DFT results

| Compound | Symmetry | Method | Remark | Result |
|---|---|---|---|---|
| CdHgTe₃Zn | P3m1 | r²SCAN | - | cell volume (6 atoms) 198.4 Å³; volume per atom 33.06 Å³ |
| O₃SnTi | P2₁/m | r²SCAN | - | volume of the conventional unit cell 145.0 Å³; number of atoms in the cell 10 |
| Au₂Cl₃I₃K₂ | Fmm2 | BLYP+D3 | - | volume of the unit cell 1488 Å³; number of formula units Z 4; volume per atom 37.20 Å³ |
| S₄Se₄Sn₃Ti | R3m | PBEsol | - | unit cell volume (hexagonal axes, Z = 3) 855.4 Å³ |
| YZr2N3 | I4/mmm | r²SCAN | - | cell volume (Z = 2) 153.6 Å³; volume per atom 12.80 Å³ |
| As₃GaIn₅Sb₃ | Cm | SevenNet-l3i5+D3(BJ) (machine-learned potential) | - | cell volume (24 atoms) 735.1 Å³; volume per atom 30.63 Å³ |
| CrFeNi2P2 | P-62m | PBE | - | unit cell volume (18 atoms) 202.6 Å³ |
| Ir₂O₆Pt | P4₂/mnm | r²SCAN | - | volume of the unit cell 193.1 Å³; number of formula units Z 2; volume per atom 10.73 Å³ |
| C₄Hf₇Si₂Zr | Cm | PET-MAD-S 1.6 (machine-learned potential) | - | cell volume V 430.1 Å³; number of atoms in the cell 28; volume per atom 15.36 Å³ |
| HfN₆Ta₅ | P-31m | SevenNet-l3i5 (machine-learned potential) | - | unit-cell volume (Z = 1) 132.3 Å³ |
| Ni₇Pd | Pmmm | PBE | - | unit cell volume 92.02 Å³; number of formula units Z 1 |
| NbS₄Se₄VW₂ | P-6m2 | LDA | doubtful | cell volume 217.8 Å³; number of formula units Z 1; volume per atom 18.15 Å³ |
| Mg₇Zn | P-6m2 | PBEsol | - | cell volume 168.7 Å³; number of formula units Z 1; volume per atom 21.09 Å³ |
| B₂HfNa₂O₆ | R-3 | r²SCAN+rVV10 | - | unit cell volume (hexagonal axes, Z = 3) 361.3 Å³; volume per atom 10.95 Å³ |
| CNNaS | Pnma | HSE06 | - | volume of the unit cell (Z = 4) 313.4 Å³ |
| Gd2Ge2O7 | Fd-3m | r²SCAN | - | conventional cell volume (Z = 8) 1001 Å³ |
| CCdN₂ | R-3m | PET-OMAD-S (machine-learned potential) | - | volume of the unit cell (hexagonal axes, Z = 3) 156.6 Å³ |
| PbS₂Sn | Amm2 | r²SCAN+rVV10 | - | conventional cell volume (Z = 2) 198.0 Å³; volume per atom 24.74 Å³ |
| CaNi3Cu2 | P6/mmm | r²SCAN | - | cell volume V (Z = 1) 82.56 Å³; volume per atom 13.76 Å³ |
| Hg₅PbS₃Se₃ | Cm | PET-MAD-S 1.6+D3(BJ) (machine-learned potential) | - | cell volume V 682.1 Å³; number of atoms in the cell 24 |
| HfO₈Sn₂Zr | Pmm2 | r²SCAN | - | conventional cell volume 245.5 Å³; number of atoms in the cell 12 |
| NbS2H | R3m | LDA | - | cell volume V (hexagonal axes) 170.4 Å³; number of atoms in the cell 12; volume per atom 14.20 Å³ |
| O₆PbSrTi₂ | Pmm2 | PBE | - | unit-cell volume 139.0 Å³; number of atoms in the cell 10 |
| SV₃ | I-42m | r²SCAN | - | conventional cell volume (Z = 8) 399.7 Å³ |